LaAsTe(001)/Ba5Sb4(001) heterojunction by r2SCAN+rVV10 with HSE06 band edges -> conduction-band edge of LaAsTe above that of Ba5Sb4 -0.49 eV
cubic CdSe(100)/ZnTe(100) heterojunction, fit 2 by r2SCAN+rVV10 (remark: this method missed its lab check) -> conduction-band edge of CdSe above that of ZnTe -1.52 eV [measured: the interface of ZnTe with CdSe: conduction band offset = 1.35 eV (ZnTe's edge is the higher, film)]